formula & symmetry & theory & result \\
\hline
Rh-Cu compound RhCu3 & Pmmm, #47 & DFT (PBEsol) & volume of the conventional unit cell 47.99 Å³; number of atoms in the cell 4; volume per atom 12.00 Å³ \\
Ir2FeSn & P4/mmm & r2SCAN meta-GGA & volume of the conventional unit cell 60.80 Å³; number of formula units Z 1 \\
SiO2 & Ama2, #40 & non-SCC DFTB (tight binding) & volume of the conventional unit cell (24 atoms) 339.5 Å³; volume per atom 14.15 Å³ \\
CuRu2O6 (copper ruthenium oxide) & P4_2/mnm, #136 & r2SCAN meta-GGA & volume of the conventional unit cell 184.9 Å³; number of atoms in the cell 18 \\
Sr2LaTa3O11 (strontium lanthanum tantalum oxide) & Immm, #71 & r2SCAN meta-GGA & volume of the conventional unit cell (Z = 2) 487.6 Å³; volume per atom 14.34 Å³ \\
B2 MgAg & Pm-3m & DFT (PBEsol) & volume of the conventional unit cell (Z = 1) 35.37 Å³; volume per atom 17.68 Å³ \\
Pd5InSn & P4/mmm & r2SCAN meta-GGA & volume of the conventional unit cell 121.1 Å³; number of atoms in the cell 7 \\
Pb2ZrSnO6 (lead zirconium tin oxide) & P4/mmm, #123 & DFT (PBEsol) & volume of the conventional unit cell 138.6 Å³; number of formula units Z 1; volume per atom 13.86 Å³ \\
Al2SnO5 (aluminum tin oxide) & Pnma, #62 & DFT (PBEsol) & volume of the conventional unit cell (32 atoms) 374.9 Å³; volume per atom 11.72 Å³ \\
AgNbO3 & R-3 & PET-OMat-S (machine-learned potential) & volume of the conventional unit cell (hexagonal axes) 423.5 Å³; number of atoms in the cell 30 \\
VBiSi2S2 & P4mm, #99 & SevenNet-l3i5 (machine-learned potential) & volume of the conventional unit cell (6 atoms) 106.1 Å³; volume per atom 17.68 Å³ \\
TaHf3S2Te3Se3 & Pm, #6 & rVV10 & volume of the conventional unit cell (Z = 1) 316.9 Å³ \\